| crystal | symmetry | functional | remark | result |
|---|---|---|---|---|
| YbBr2 | Pnnm | MACE-MPA-0 (machine-learned potential) | doubtful | volume of the unit cell 201.6 Å³; number of atoms in the cell 6 |
| Ca4LaO(BO3)3 | Cm | r2SCAN+D3 | - | volume of the unit cell (36 atoms) 460.1 Å³ |
| GaVO4 | I-4 | r2SCAN | - | volume of the unit cell 233.4 Å³; number of formula units Z 2 |
| KAc2IrO6(O2) | P2/m | r2SCAN | - | volume of the unit cell (Z = 1) 175.2 Å³ |
| Sn2SiGeO8 | Immm | rigid-ion Morse (force field) | - | volume of the unit cell 248.6 Å³; number of formula units Z 2; volume per atom 10.36 Å³ |
| VRhGe | Pnma | r2SCAN | - | volume of the unit cell 175.1 Å³; number of atoms in the cell 12; volume per atom 14.59 Å³ |
| CrFe5Al4 | P4/mmm | MACE-MPA-0 (machine-learned potential) | - | volume of the unit cell 116.2 Å³; number of formula units Z 1; volume per atom 11.62 Å³ |
| Sc2MgAu6 | C2/m | r2SCAN | - | volume of the unit cell 328.1 Å³; number of formula units Z 2; volume per atom 18.23 Å³ |
| RuPd8 | I4/mmm | r2SCAN | doubtful: the cells may be in different spin or electronic states, so their differences needn't come from the stated change | volume of the unit cell (18 atoms) 270.4 Å³; volume per atom 15.02 Å³ |
| SiGe2C | P3m1 | rev-vdW-DF2 | - | volume of the unit cell 67.04 Å³; number of formula units Z 1 |
| kotulskite (PdTe) | P63/mmc | rSCAN | - | volume of the unit cell 87.01 Å³; number of formula units Z 2 |
| BaCaSiO3(CN2) | Cc | r2SCAN | - | volume of the unit cell (Z = 12) 1705 Å³ |
| ordered GaP0.5As0.5 | Cm | PBEsol | - | volume of the unit cell (16 atoms) 341.2 Å³ |
| ScInAl2N4 | Pm | PW91 | - | volume of the unit cell 103.9 Å³; number of atoms in the cell 8 |
| La2Ag6AlGa3 | P-6m2 | PET-OMat-S (machine-learned potential) | - | volume of the unit cell (12 atoms) 249.5 Å³ |
| Hg2SbI2 | P-1 | HSE06+D3(BJ) | - | volume of the unit cell 339.0 Å³; number of formula units Z 2 |
| Al2NP | R3m | RPBE | - | volume of the unit cell (hexagonal axes) 187.0 Å³; number of atoms in the cell 12 |
| C6H10BrNPbS2 | P-1 | r2SCAN+D3(BJ) | - | volume of the unit cell (Z = 2) 497.4 Å³ |
| Y2FeC | Immm | SOGGA | - | volume of the unit cell (8 atoms) 159.6 Å³ |
| As2Sb2Se3Te3 | Imm2 | PBEsol | - | volume of the unit cell (20 atoms) 515.3 Å³ |
| Ca2ZnSn | P4/mmm | LDA | - | volume of the unit cell 97.15 Å³; number of atoms in the cell 4 |
| SnPbGe2Se4 | Pm | r2SCAN+rVV10 | - | volume of the unit cell 205.2 Å³; number of formula units Z 1 |
| Ba5Ag | P4/mmm | PET-MAD-S 1.6 (machine-learned potential) | - | volume of the unit cell (Z = 1) 316.6 Å³ |
| α-Co | P6_3/mmc | PBE | - | volume of the unit cell 21.77 Å³; number of atoms in the cell 2 |